First-principles data

- CsKSnS3 [C2/m]: r2SCAN+rVV10 energy above the convex hull 0.0 meV/atom, cohesive energy Ec 3.53 eV per atom, mass per unit volume 3.30 g/cm³, ΔEf with SOC -1.131 eV per atom
- tetragonal Cd2Pb3S5 [I4/mmm], -0.75% biaxial strain in the (100) plane: HSE06 cell volume per atom 24.1 Å3/atom
- monoclinic InBeKCl4 [P21/m]: HSE06 theoretical E_gap 4.80 eV
- Th5PSe4 [I4/mmm]: r2SCAN+rVV10 Th 6d PDOS at EF (states/eV/Th atom) 0.69, Th 5f PDOS at EF (states/eV/Th atom) 0.44, P 3p PDOS at EF (states/eV/P atom) 0.075, Se 4p PDOS at EF (states/eV/Se atom) 0.039
- triclinic Li2Ba2O6 [P-1]: derived from HSE06, and from the study of self-trapping (r2SCAN, with the carrier's self-interaction removed), with any spin-orbit correction theoretical separation of the self-trapped hole level from the CBM (any SOC correction included in the gap) 1.58 eV
- tetragonal BiSnCa2N [P4/mmm]: r2SCAN EFG tensor eigenvalue Vzz for Ca -7.23 ×10²¹ V/m², Ca quadrupolar asymmetry parameter ηQ 0.14, modulus of the calcium nuclear quadrupole coupling e²Qq/h 7.13 MHz, highest pure quadrupole resonance frequency of calcium 1.53 MHz, EFG tensor eigenvalue Vzz for Sn -2.67 ×10²¹ V/m², Sn quadrupolar asymmetry parameter ηQ 0.00
- cubic AlFrO2 [Fd-3m]: HSE06 (remark: doubtful) hole conductivity effective mass (directional harmonic mean) 1.599 m_e
- tetragonal ordered Mg0.2Hg0.8S [I-4m2]: r2SCAN with spin–orbit coupling valence-band spin-splitting energy 4 meV, spin-splitting coefficient αVB 0.33 eV Å, conduction band spin-splitting energy 1 meV, spin-splitting coefficient αCB 0.28 eV Å
- monoclinic RhSc2Si3 [Cm]: r2SCAN imaginary part of the interband dielectric function at 3 eV 15, imaginary part of the interband dielectric function at 5 eV 10
- trigonal GaIn2N3 [P-3m1], -1% biaxial strain in the (0001) plane: LDA (VWN) theoretical E_gap 0.39 eV
- tetragonal Co4SrB4 [P42/n]: r2SCAN local magnetic moment on Co 0.57 μB
- tetragonal SnZr2 [I4/mcm], neutral Sn vacancy (V_Sn), 24-atom cell, Zr-rich: N12 (remark: doubtful: it includes the strain energy of another functional's geometry) ΔEf 1.81 eV
- V4ZnSi3 [R3]: r2SCAN enthalpy of formation -0.25 eV per atom
- orthorhombic MgSn3O4 [Amm2]: r2SCAN+rVV10 me* 0.31 m_e
- orthorhombic AlGa6Sb3As4 [Imm2]: r2SCAN hole conductivity effective mass (directional harmonic mean) 0.094 m_e
- tetragonal Sn4Cu2NbHf [P4mm]: r2SCAN mean interband ε″ (800–2500 nm) 35
- tetragonal PbCaTe2 [P4/mmm], on the lattice of CaSnTe2: HSE06 theoretical lowest direct band-gap energy E_dir 1.344 eV
- monoclinic NbTaO5 [P2/m]: GW (G0W0@r2SCAN) theoretical max. energy gap near EF 3.006 eV, theoretical energy gap between occupied and unoccupied states 3.006 eV
- cubic GaAuMgSc [F-43m], Au-197 Mossbauer data: r2SCAN gold quadrupole splitting Δ 0.00 mm/s
- MgPd/ZnO(0001) Schottky contact: r2SCAN with HSE06 band edges (remark: this method failed its lab check) Schottky barrier height for electrons -0.81 eV, Schottky barrier height for holes 3.31 eV
- KHg2(SO3)Cl3 [Cmc21]: r2SCAN+rVV10 bulk elastic modulus 19 GPa
- trigonal SnIn2Rh2 [P-3m1], -1.5% biaxial strain in the (0001) plane: r2SCAN cell volume per atom 18.8 Å3/atom
- In0.5Ga0.5As/In0.4375Al0.1875Ga0.375As0.5Sb0.5 on InP(001): HSE06 with spin–orbit coupling conduction-band edge of In0.4375Al0.1875Ga0.375As0.5Sb0.5 above that of In0.5Ga0.5As 0.461 eV, valence-band edge of In0.5Ga0.5As above that of In0.4375Al0.1875Ga0.375As0.5Sb0.5 -0.474 eV, theoretical Eg(In0.5Ga0.5As) 0.652 eV, theoretical Eg(In0.4375Al0.1875Ga0.375As0.5Sb0.5) 0.639 eV
- orpiment (As2S3) [P21/c], Pr on As's site, site 4e at 0.1 0.31 0.23: r2SCAN+rVV10 with HSE06 band edges (remark: further charges may be stable) E_ZPL (hole capture, initial charge -1) 2.27 eV, Franck-Condon shift dFC for capture of a hole by a center of charge -1 0.55 eV, average phonon energy ⟨ħω⟩ for hole trapping at a defect of charge -1 22 meV, lower limit on the Huang–Rhys factor for hole capture by a center of charge -1 25.6, classical NMP hole-capture barrier (initial charge state -1) 1.34 eV, PL peak position for radiative hole capture by the -1 charge state 1.72 eV